Simulation summary

- orthorhombic CdBeSe2 (cadmium beryllium selenide) in Pmc21: r2SCAN meta-GGA (remark: signs depend on the cell's orientation) linear electrooptic coefficient r33 (electronic only) -2.14 pm/V, linear electrooptic coefficient r23 (electronic only) 1.12 pm/V, linear electrooptic coefficient r42 (electronic only) 1.13 pm/V, linear electrooptic coefficient r51 (electronic only) 0.37 pm/V, linear electrooptic coefficient r13 (electronic only) 0.39 pm/V
- cubic NaBrO3 in P213: r2SCAN meta-GGA (remark: signs depend on the cell's orientation) linear electrooptic coefficient r41 (electronic only) -0.24 pm/V
- AgAl3As2Se2 in P-4m2: r2SCAN meta-GGA (remark: signs depend on the cell's orientation) linear electrooptic coefficient r51 (electronic only) -1.04 pm/V, linear electrooptic coefficient r13 (electronic only) -1.06 pm/V
- orthorhombic NbAg3Te2S2 in Cmm2: r²SCAN and r²SCAN+rVV10 (remark: signs depend on the cell's orientation) linear electrooptic coefficient r51 (electronic only) -1.64 pm/V, linear electrooptic coefficient r33 (electronic only) 1.77 pm/V, linear electrooptic coefficient r13 (electronic only) -1.44 pm/V, linear electrooptic coefficient r42 (electronic only) 0.03 pm/V, linear electrooptic coefficient r23 (electronic only) 0.03 pm/V
- gamma-InSe in R3m: r²SCAN and r²SCAN+rVV10 (remark: signs depend on the cell's orientation) linear electrooptic coefficient r22 (electronic only) -2.86 pm/V, linear electrooptic coefficient r33 (electronic only) -1.06 pm/V, linear electrooptic coefficient r51 (electronic only) -0.02 pm/V, linear electrooptic coefficient r13 (electronic only) -0.02 pm/V
- RhTaO4 in I41md: r2SCAN meta-GGA (remark: signs depend on the cell's orientation) linear electrooptic coefficient r13 (electronic only) 2.69 pm/V, linear electrooptic coefficient r51 (electronic only) 2.54 pm/V, linear electrooptic coefficient r33 (electronic only) 2.19 pm/V
- tetragonal MgAg2SiS4 in I-4: r2SCAN meta-GGA (remark: signs depend on the cell's orientation) linear electrooptic coefficient r41 (electronic only) -0.58 pm/V, linear electrooptic coefficient r63 (electronic only) -0.54 pm/V, linear electrooptic coefficient r51 (electronic only) 0.34 pm/V, linear electrooptic coefficient r13 (electronic only) 0.32 pm/V
- trigonal MgHgS2 (magnesium mercury sulfide) in P3m1: r2SCAN meta-GGA (remark: signs depend on the cell's orientation) linear electrooptic coefficient r22 (electronic only) 2.94 pm/V, linear electrooptic coefficient r33 (electronic only) 2.38 pm/V, linear electrooptic coefficient r13 (electronic only) 0.12 pm/V, linear electrooptic coefficient r51 (electronic only) 0.13 pm/V
- orthorhombic Ba2ScInS5 (barium scandium indium sulfide) in Cmc21: r²SCAN and r²SCAN+rVV10 (remark: signs depend on the cell's orientation) linear electrooptic coefficient r13 (electronic only) 1.12 pm/V, linear electrooptic coefficient r51 (electronic only) 1.21 pm/V, linear electrooptic coefficient r42 (electronic only) -0.27 pm/V, linear electrooptic coefficient r23 (electronic only) -0.26 pm/V, linear electrooptic coefficient r33 (electronic only) -0.41 pm/V